With r2SCAN, we obtain for the Sm-Cu-Cd compound SmCuCd in P-62m, #189 a superconducting gap without 4f moments of 0.12 meV, a London penetration depth without 4f moments of 61 nm, a coherence length without 4f moments of 520 nm, a Sommerfeld coefficient with phonon enhancement of 7.5 mJ/(K² mol of formula units), a states of both spins at Fermi level of 0.70 per eV per atom and a plasma energy of 4.0 eV.
Calculations on the Tb-Au-In compound Tb2Au2In in P4/mbm, #127 with r2SCAN yield a superconducting gap without 4f moments of 0.15 meV, a gap spread without 4f moments of 96 %, a London penetration depth without 4f moments of 65 nm, a coherence length without 4f moments of 370 nm, a Sommerfeld coefficient with phonon enhancement of 13 mJ/(K² mol of formula units) and a states of both spins at Fermi level of 0.69 per eV per atom.